{"compound": "Pt2NiSn", "space_group": "I4/mmm", "method": "r²SCAN", "Pt 5d PDOS at E_F (states/eV/Pt atom)": 0.32, "Ni 3d PDOS at E_F (states/eV/Ni atom)": 0.86, "Sn 5s PDOS at E_F (states/eV/Sn atom)": 0.030, "Sn 5p PDOS at E_F (states/eV/Sn atom)": 0.15}